Simulation summary

- YZn on AlN(10-10): r²SCAN interfacial energy 1.37 J/m²